* beta-thorium disilicide (ThSi2): r2SCAN energy above the convex hull 0.0 meV per atom, energy of cohesion 5.72 eV per atom, DOS at the Fermi level 0.43 per eV per atom, Sommerfeld constant without mass enhancement 3.03 mJ/(mol K²), mass density 7.81 g/cm³, ΔE$_{f}$ with SOC -0.626 eV per atom; vs experiment: density = 7.828 g/cm³ (hexagonal, X-ray), formation enthalpy = -174.1 kJ/mol (hexagonal, 298 K)